Simulation summary

Task: estimate the r2SCAN+rVV10 result for the (101̄) surface plane of Pb₆Se₅ (C2/m) (top layer Pb₆Se₅, then Pb₆Se₅).
Answer: surface energy 0.28 J/m2

Task: estimate the r²SCAN result for the (310) surface of MnTi2O6 (Pnnm).
Answer: surface energy 0.85 J/m2